Calculated properties

When Cs2La6Te9 (space group P63/mcm) is calculated with r2SCAN+rVV10, the cell volume V is 1418 Å³, the number of formula units Z is 2 and the volume per atom is 41.71 Å³.